First-principles data

* B2LiRu2 [#139]: r²SCAN total magnetic moment per formula unit 0.47 μB
* Ba2MnO6Te [#225]: PBEsol+U (remark: not the ground state) total spin moment 5.0 μB/formula unit
* AlFeO5Ti [#12]: r²SCAN+U net magnetic moment per formula unit 0.00 μB
* FGaH2O2 [#2]: vdW-DF3-opt2 net moment per formula unit 0.00 μB
* GdIn2Pd [#63]: r²SCAN magnetic moment 7.41 μB/formula unit
* B144CdMg15N16 [#160]: r²SCAN total spin moment 0.00 μB per formula unit
* Al9BaCsMg7N16Sr2 [#1]: r²SCAN total spin moment 0.00 μB per formula unit
* Ba2Li2O3 [#139]: r²SCAN magnetic moment per formula unit 0.00 μB
* B2Co2O6Sr [#121]: PBE+U net moment 0.00 μB/formula unit
* Br6CsCuIn [#1]: r²SCAN+rVV10 total magnetic moment 0.00 μB per formula unit
* CrCs2F6V [#139]: r²SCAN total spin moment per formula unit 0.00 μB
* Mg2Nb2NiO8 [#15]: PBE+U net magnetic moment per formula unit 2.00 μB
* BrInMoTe2 [#29]: r²SCAN+rVV10 magnetic moment 0.00 μB per formula unit
* Ba8CuO24W3Y4 [#139]: r²SCAN+U net moment 0.00 μB per formula unit
* α-MnMoO4 [C2/m]: SCAN (remark: in its own antiferromagnetic order) magnetic moment 0.00 μB/formula unit
* KTl2FeF6 [C2/m]: r²SCAN+U (remark: the magnetic order is undecided) magnetic moment 0.00 μB per formula unit
* Cl6NiTl2V [#225]: r²SCAN+rVV10 total spin moment per formula unit 4.97 μB
* CaCd3S4 [#221]: r²SCAN total magnetic moment per formula unit 0.00 μB
* Ce2MnN3 [#71]: r²SCAN total spin moment 0.00 μB per formula unit
* CaCeIrO6Sr [#4]: r²SCAN+U total magnetic moment 1.0 μB/formula unit
* Ti3Cr3C4 [P3m1]: r²SCAN (remark: another spin order may be lower) total spin moment 6.20 μB/formula unit
* Co2SiV [#225]: PBE magnetic moment per formula unit 2.96 μB
* Cu3SnBr2F6 [C2/m]: r²SCAN magnetic moment 1.00 μB/formula unit
* In2RuO5 [C2/c]: r²SCAN magnetic moment per formula unit 0.00 μB
* GdMn2 [#216]: PBEsol (remark: not the ground state) magnetic moment 2.32 μB per formula unit
* Co5Ir4 [#139]: r²SCAN magnetic moment 9.95 μB/formula unit
* Ba4O5Sr [#166]: r²SCANh net moment 0.00 μB per formula unit
* NiO3Sn [#148]: HSE06 magnetic moment per formula unit 0.00 μB
* alpha-Al4C4Si: HSE06 net moment per formula unit 0.00 μB
* AsCd2I [#122]: HSE06+D3 total spin moment 0.00 μB per formula unit
* AlMoTi2 [#51]: r²SCAN net magnetic moment per formula unit 0.00 μB
* Cu5Sc3 [#123]: PBEsol magnetic moment 0.00 μB per formula unit